Simulation summary

Al3GaO6 (R-3, #148) by r2SCAN -> conduction-band effective mass parallel to the ab plane 0.39 m0, electron effective mass along c 0.41 m0
InBi3O6 (R-3, #148), Sn-for-In substitution, site 3a at 0 0 0, in the growth that favours it most by r2SCAN with HSE06 band edges (remark: further charges may be stable) -> formation energy E_f of the defect with charge +1 for a Fermi level at the top of the valence band -1.85 eV
C9H9Br2CuN2 (C2/m, #12) by HSE06 with spin–orbit coupling (remark: The electrons are so heavy that they may hop rather than move in bands, which the calculation assumes) -> intrinsic carrier conc. (T = 600 K) 1.5e+16 cm⁻³, intrinsic carrier conc. (T = 900 K) 9.7e+17 cm⁻³
C22H32NiO4P2S4 (P-1, #2) by r2SCAN+rVV10 -> elastic shear modulus 5.7 GPa, elastic modulus (E) 14.5 GPa, Poisson ratio 0.27, calculated density 1.57 g cm⁻³, inverse volume compressibility 8.7 GPa, universal anisotropy index A^U 2.7
TaZnN2 (I41/amd, #141) by r2SCAN+SOC -> density of states within about 0.2 eV of the Fermi energy 0.208 states/eV per atom
Fm-3m GeTe(100) on P42/mnm SnO2(100) by r2SCAN+rVV10 with HSE06 band edges -> valence band offset (GeTe relative to SnO2) 3.79 eV, conduction band offset (GeTe relative to SnO2) 1.21 eV
Ac2O3 (P-3m1, #164), electron carriers by r2SCAN with spin–orbit coupling -> thermoelectric power (TEP) at 900 K with doping of 1e+18 per cubic centimetre -677 uV/K, thermoelectric power (TEP) at 900 K with doping of 1e+19 per cubic centimetre -481 uV/K, thermoelectric power (TEP) at 900 K with doping of 1e+20 per cubic centimetre -306 uV/K, thermoelectric power (TEP) at 900 K with doping of 1e+21 per cubic centimetre -170 uV/K
Mg6ZnGa5 (Cmmm) by r2SCAN -> dNN(Mg–Ga) 2.89 angstrom, dNN(Mg–Zn) 2.90 angstrom, distance between nearest gallium atoms 2.93 angstrom
YSc2Ag4Si4 (Immm) by r2SCAN -> C44 67.4 GPa, C55 53.0 GPa, C66 79.6 GPa
Tc3Se4Cl (P-1, #2) by r2SCAN+rVV10 shifted to the HSE06 gap -> n∞ 3.71, ion-clamped dielectric constant 13.8, refractive index n (λ = 589 nm) 4.15, birefringence in the long-wavelength limit 0.363, birefringence at 589 nm 0.552, direct absorption edge (α = 1 μm⁻¹) 1.16 eV
TiMoReS6 (Cm) by r2SCAN+D3(BJ) -> lowest optical phonon frequency at Γ (imaginary shown as negative) 114.6 1/cm
V3Se4 (C2/m) by r2SCAN -> percent change in lattice parameter a per 1% change in volume 0.32, axial strain εb (%) at a volume strain of 1% 0.39, relative change in cell parameter c (%) for a relative volume change of 1% 0.34
Ba2PtSi (Amm2), (010) surface, 7.5 Å film by HSE06 -> computed bandgap 0.00 eV
GaZn2Pd4Mg (Cmmm, #65), at 4 GPa by BEEF-vdW -> density of states within about 0.4 eV of the Fermi energy 0.311 states/eV per atom
Rh2V3Ta3 (Pmm2, #25) by r2SCAN -> 5d-projected local density of states at the Fermi level per eV per tantalum atom 0.35, 3d-projected local density of states at the Fermi level per eV per vanadium atom 0.72, 4d-projected local density of states at the Fermi level per eV per rhodium atom 0.28
TiCa2Na4P4 (Cc, #9) by r2SCAN -> hole effective mass at 8° from the c* axis 1.6 m0, effective hole mass along a direction 8° from the a axis 3.0 m0, m*h,b 8.0 m0
IrRuZnGa (F-43m), +2% biaxial strain in the (110) plane by MS2 -> density of states within about 0.2 eV of the Fermi energy 0.912 states/eV per atom, average electron speed at the Fermi level 4.449 10⁵ m/s
Rb2In2(Te4O10)(TeO3)2 (P-1) by r2SCAN -> elastic shear modulus 20.2 GPa, elastic modulus (E) 50.5 GPa, Poisson ratio 0.25, calculated density 5.11 g cm⁻³, inverse volume compressibility 29.8 GPa, universal anisotropy index A^U 1.3
InRh2La2 (P4/mbm, #127) by r2SCAN -> ΔHf -0.78 eV/atom
Gd3SbO3 (C2/m, #12) by r2SCAN -> mean-field transition temperature TMF 33 K, paramagnetic Curie–Weiss temperature -36 K
RhZn3K2F12 (C2/m, #12) by r2SCAN -> density of states at the Fermi level 0.22 per eV per atom
CoZr4P (P4/mcc, #124) by r2SCAN -> Re(ε) at 633 nm -0.41, imaginary part of the dielectric constant at a wavelength of 633 nm 21
La2MnIr4Ga3 (P-4m2) by r2SCAN -> resistivity–mean free path product along the worst axis 33.9 ×10⁻¹⁶ Ω m²
Ga2La4O9 cuspidine, at 300 K by r2SCAN -> intragrain lattice thermal conductivity along a for a grain size of 100 nm 1.5 W m⁻¹ K⁻¹, κL along b in a single 100 nm grain 1.3 W m⁻¹ K⁻¹, intragrain lattice thermal conductivity along c for a grain size of 100 nm 1.3 W m⁻¹ K⁻¹